First-principles data

According to r2SCAN meta-GGA, Au2 Ga3 Sr3 (space group Cmcm) has a R(450 nm) of 55 %, a R(550 nm) of 59 %, a R(633 nm) of 61 % and a R(650 nm) of 61 %. According to r2SCAN meta-GGA, Na3MnRh2S6 (space group C2/m) has a splitting between the top valence band and the next same-spin band of 0.44 eV. According to r2SCAN+rVV10, In(101) on La2SiO5(−101) (X1 oxyorthosilicate structure) (remark: this method failed a lab check: a work of adhesion's change between two substrates) has an interfacial cleavage energy of 0.54 J/m², a work of adhesion W_ad (at most 2γ_metal) of 0.54 J/m² and an angle of contact of 87 degrees. At the HSE06 hybrid DFT level, the calcium-tantalum pair (Ca_Zr–Ta_Zr) in monoclinic zirconia shows a (-/2-) thermodynamic transition level above the valence band edge of 4.95 eV and a (-/2-) thermodynamic transition level below the conduction band edge of 0.26 eV. According to r2SCAN meta-GGA, In2 Ni1 Sr1 (space group Cmcm) has a V_zz(Sr) of 1.16 ×10²¹ V/m², a η_Q(Sr) of 0.39, a magnitude of e²qQ/h at the Sr site of 8.59 MHz, a highest pure quadrupole resonance frequency of strontium of 1.41 MHz, a V_zz(Ni) of -0.62 ×10²¹ V/m² and a η_Q(Ni) of 0.52. According to r2SCAN+rVV10, Sn7 Te10 (space group R3̄m) has a pressure coefficient of the highest-frequency mode of 0.9 cm-1/GPa, a −∂ln ν/∂ln V for the topmost phonon mode of 0.20, a minimum phonon Gruneisen parameter with a low-frequency cutoff of 50 cm-1 of -0.1 and a K of 31 GPa. According to r2SCAN+rVV10 with HSE06 band edges, a CrSb (0001) (P6₃/mmc) contact on Ag₅SbS₄ (110) (Cmc2₁) (remark: this method failed a lab check: a barrier's change between two metals on one substrate) has an n-type Schottky barrier height of 0.865 eV and a p-type Schottky barrier height of 0.615 eV. At the r2SCAN with spin–orbit coupling level, free holes in Ca1 P6 Sr8 (space group R3̄) (remark: The undoped crystal's own electrons and holes change the coefficient by 10 μV/K or more up to 10¹⁸ per cm³ at 900 K, and the second set's often at heavier doping and lower temperature too. Those values hang on the gap, and on giving electrons and holes the same relaxation time. r2SCAN usually makes a gap too narrow. HSE06 gives these bands a gap of 1.23 eV) shows an absolute Seebeck coefficient S(T = 600 K) at doping level N = 1e+18 cm⁻³ of 551 μV/K, an absolute Seebeck coefficient S(T = 600 K) at doping level N = 1e+19 cm⁻³ of 355 μV/K, an absolute Seebeck coefficient S(T = 600 K) at doping level N = 1e+20 cm⁻³ of 172 μV/K and an absolute Seebeck coefficient S(T = 600 K) at doping level N = 1e+21 cm⁻³ of 46 μV/K. According to PET-OMat-S (machine-learned potential), ordered Ag₃AuTe₁.₅Se₀.₅ (space group R3) has a transverse sound velocity v_t of the polycrystalline aggregate of 0.922 km/s and a θ_D from the mean sound velocity of 106.1 K. At the r2SCAN+rVV10 level, ordered Cd₀.₅Zn₀.₅S (space group I4̄2d) shows a ΔH_f of -0.88 eV per atom. According to DFT (PBEsol), Pd5 Si1 Y1 (space group P4/mmm) has a lowest zone-center optical phonon frequency (negative if imaginary) of 96.11 cm⁻¹, a ρ_ph(300 K) in the ab plane of 5.648 uOhm cm, a phonon-limited resistivity along the c axis at 300 K of 7.223 uOhm cm, a dimensionless electron–phonon coupling λ_el-ph of 0.076 and an electronic mean free path ℓ at 300 K of 46.62 nm. At the r2SCAN+rVV10 level, GeTe (110) (Fm3̄m) on a Sr₂SnS₄ (100) (Ama2) substrate shows a work of separation (WoS) of 0.469 J/m², a shortest film–substrate distance of 2.47 Å and a dipole-induced potential shift at the interface of 1.36 eV.